tetragonal BaInGaTe4 (P-42m) | DFT (PBEsol) | lowest optical phonon at the zone centre (negative if imaginary): 28.32 cm⁻¹